Simulation summary

Nb2PtZn3 (space group P63/mmc)
functional: r2SCAN meta-GGA
Fermi-level DOS projected onto Nb 4d orbitals (per eV per Nb atom): 1.37
Fermi-level DOS projected onto Pt 5d orbitals (per eV per Pt atom): 0.39
Fermi-level DOS projected onto Zn 3d orbitals (per eV per Zn atom): 0.022